Formula	Method	Electron-phonon coupling λ with 0.1 holes per atom in r2SCAN	Logarithmic mean energy of the phonons that couple with 0.1 holes per atom in r2SCAN [meV]	Superconducting temperature by anisotropic theory with 0.1 holes per atom in r2SCAN [K]	Superconducting temperature with 0.1 holes per atom in r2SCAN [K]	measured
3R-molybdenum disulfide	r²SCAN	0.42	24.4	1.6	1.4	MoS2 (1T, P-3m1): superconducting temperature = 4 K (magnetic and heat capacity)